monoclinic Mn1 Na2 O8 Sr1 V2 [P2$_1$/c] was studied in r2SCAN+U, where its energy above hull (E$_{hull}$) equals 0.0 meV atom⁻¹ and its calculated density equals 3.78 g/cm³.
tetragonal Cu1 Ga2 La1 Zn1 [I$\bar{4}$m2] was studied in DFT (r2SCAN), where its enthalpy of formation equals -0.5 eV per atom.
orthorhombic Au2 In1 Mg1 [Pmmn] was studied in DFT (r2SCAN), where its absorption cross section per particle volume (C$_{abs}$/V) for a small sphere immersed in water, 400 to 700 nm equals 9.8 μm²/μm³ and its absorption cross section per particle volume (C$_{abs}$/V) for a small sphere immersed in water, 700 to 1350 nm equals 2.8 μm²/μm³.
monoclinic Ba3 In2 Te6 [C2/c] was studied in r2SCAN+rVV10 shifted to the HSE06 gap, where its refractive index (589 nm, 27° from c) equals 2.92, its 589 nm refractive index along an indicatrix axis inclined at 27° to a equals 3.07 and its refractive index along the b axis at 589 nm equals 3.15.
Within SevenNet-l3i5 (machine-learned potential), orthorhombic Ni1 Si1 V1 [Pnma] is found to have a G$_{Hill}$ of 63.37 GPa, an E$_{Hill}$ of 171.7 GPa, a Poisson's ratio (Hill) of 0.355, a longitudinal sound velocity v$_l$ (polycrystalline) of 6.720 km/s, a S-wave velocity of the polycrystalline material of 3.187 km/s and a Θ$_D$ (elastic) of 463.5 K.
A (010) slab of orthorhombic Ba1 Cl4 Zn1 [Pbcn] (terminated by 2 Cl, with Ba beneath, from the bulk band edges) was studied in r2SCAN+rVV10, where its valence band maximum below the vacuum level equals 7.7 eV.
Within optB88-vdW, cubic manganese hexafluorotitanate [Fm$\bar{3}$m] (-1.5% biaxial strain parallel to (111)) is found to have a highest spin moment of any atom of 4.535 μ_B.
tetragonal Bi2 Cu2 O2 S1 Se1 [P4mm] was studied in r2SCAN+SOC (remark: The undoped crystal's own electrons and holes change the coefficient by 10 μV/K or more up to 10¹⁸ per cm³ at 300 K, up to 10¹⁹ at 600 K and up to 10²⁰ at 900 K, and the second set's often at heavier doping and lower temperature too. Those values, of which some even have their sign reversed, hang on the gap, and on giving electrons and holes the same relaxation time. r2SCAN usually makes a gap too narrow. HSE06 gives these bands a gap of 0.82 eV), where its 300 K intrinsic carrier concentration equals 4.5e+16 cm⁻³, its 600 K intrinsic carrier concentration equals 3.7e+18 cm⁻³ and its 900 K intrinsic carrier concentration equals 2.3e+19 cm⁻³.